We ran r2SCAN on YPd15Sb4 (P4/mmm) and found that its width of the hyperbolic region is 0.00 eV and its mean imaginary part of the interband dielectric function from 800 to 2500 nm is 36.

We ran r2SCAN+rVV10 on Ca3Ag3Zn8 (Immm) and found that its mass per unit volume is 6.18 g/cc, its energy above the lowest-energy combination of other phases is 12 meV/atom, its cohesive energy is 2.36 eV per atom and its DOS at the Fermi level is 0.41 per eV per atom.

We ran r2SCAN on a self-trapped hole polaron in Y4Al2O9 (P21/c) and found that its trapping energy E_trap is 0.97 eV, its height of the level above the top of the valence band is 2.47 eV, its strain energy of the distorted lattice is 1.50 eV and its migration barrier is 0.52 eV.

We ran r2SCAN on MgY2SiO6 (I4/m) and found that its formation enthalpy is -3.41 eV per atom.

When MgCo5MnO12 (P1) is calculated with HSE06, the max abs(m) in Mn atomic spheres is 2.63 μ_B and the max abs(m) in Co atomic spheres is 1.01 μ_B.

We ran r2SCAN on KEuMo2O8 (P-1) and found that its onset of opposite-spin states below the top of the valence band is 0.08 eV and its energy separation between the spin-up and spin-down conduction band minima is 3.36 eV.

We ran HSE06 on Mg on Sc's site in amorphous Sc2O3 (mean over sites) (remark: this method failed its lab check; a learned potential made the glass; the carrier often lies away from the defect) and found that its (0/-1) level relative to the valence band maximum is 0.95 eV and its (0/-1) level's depth below the conduction band minimum is 4.53 eV.

When the (01-1) surface of In2SiS3 (P-1) (ending in In over InS) is calculated with r2SCAN+rVV10, the surface energy σ is 0.20 J/m^2.

When La3CoSiS7 (P63) is calculated with r2SCAN, the formation enthalpy is -1.85 eV per atom.

When the (0 0 1) ZrRh surface (Cmcm) (terminated by ZrRh over ZrRh) is calculated with r2SCAN, the work function φ is 4.02 eV.

We ran a hydrogen-like model (on r2SCAN's band mass) on Cu vacancy in BaCu2Se2 (Pnma) (remark: a hydrogen-like estimate) and found that its defect acceptor level above the valence band edge is 0.03 eV and its depth of the defect's deepest level from the nearer band edge is 0.03 eV.

We ran r2SCAN with HSE06 band edges on V_Sr in Sr4O(SeO3)Se2 (Pm) (2c site (0.75, 0.28, 0.5)) (remark: further charges may be stable) and found that its E_ZPL (electron capture, initial charge 0) is 1.81 eV, its dFC (electron capture, initial charge state 0) is 1.61 eV, its average phonon energy for electron capture in charge state 0 is 39 meV, its lower bound on the HR factor for electron capture at charge 0 is 41.7 and its classical barrier height Eb for radiationless electron capture at defect charge 0 is 0.01 eV.